Q: What does r2SCAN give for NaZnPO₄ (P2₁/c, monoclinic)?
A: The B_0 is 52 GPa.

Task: estimate the r2SCAN shifted to the HSE06 gap result for SrTcO₄F (C2/m, monoclinic).
Answer: direct absorption onset at α = 1 μm⁻¹ 4.79 eV, calculated absorption onset relative to the band gap 0.14 eV, direct absorption onset at α = 10 μm⁻¹ 5.01 eV, α at 589 nm (direct transitions only) 0.00 per μm and ideal PCE at 0.5 μm absorber thickness (direct transitions only) 0.0 %

Task: estimate the r2SCAN result for KEuP3O9 (P-6c2).
Answer: E_f -2.59 eV per atom

Task: estimate the r2SCAN result for NiAgAu₄ (P4/mmm, tetragonal).
Answer: magnetic moment per atom 0.00 μ_B/atom

Q: What does r2SCAN give for Y₆As₅ (C2/m, monoclinic)?
A: The spin polarization P of the electric current (P < 0 for minority spin) is 0.00 %, the ħω_p (minimum over directions) is 2.32 eV, the ω_p (maximum over directions) is 2.53 eV, the ρλ figure of merit is 41.9 10⁻¹⁶ Ω m², the ρλ along the best axis is 37.7 10⁻¹⁶ Ω m² and the ρ × λ (worst-case axis) is 45.8 10⁻¹⁶ Ω m².

Task: estimate the vdW-DF-C09 result for CaAg₃B (P-6m2, hexagonal) (lattice fixed to that of CaPt₃B).
Answer: DOS within ~0.2 eV of E_F 0.404 states/eV per atom

Q: What does r2SCAN with HSE06 band edges give for nitrogen at the oxygen position (N_O) in NaPr(SeO₄)₂ (P-1, triclinic) (2i position, fractional coordinates 0.27, 0.8, 0.98) (remark: further charges may be stable)?
A: The zero-phonon line for hole capture in charge state -1 is 3.71 eV, the lattice reorganization energy λ (h⁺ capture, initial q = -1) is 2.02 eV, the emission maximum assuming radiative hole capture by a center of charge -1 is 1.69 eV and the emission bandwidth at 300 K for hole capture by a center of charge -1 is 0.85 eV.

Q: What does r2SCAN with HSE06 band edges give for Ni on Mg's site in Cu2MgTiS4 (I-42m)?
A: The emission bandwidth at 300 K for hole capture by a center of charge -1 is 0.22 eV.

Task: estimate the r2SCAN+U+rVV10 shifted to the HSE06 gap result for TlMnBr₃ (Pnma, orthorhombic).
Answer: static refractive index n(0) 2.12, high-frequency dielectric constant ε_∞ 4.51, n(589 nm) 2.20, long-wavelength Δn 0.010, Δn at 589 nm 0.011 and Abbe number (ν_d) 20

Q: What does r2SCAN give for SnGeSi (P-3m1, trigonal) (remark: without LO-TO splitting)?
A: The maximum zone-center phonon frequency (no LO-TO splitting) is 422 cm-1.

Task: estimate the PBEsol result for the (100) face of BiSc₃Te₂ (Cmcm, orthorhombic).
Answer: vacuum work function 3.43 eV

Q: What does r2SCAN give for TiTaRhIr (I-4m2, tetragonal)?
A: The atomic volume is 15.3 Å³/atom.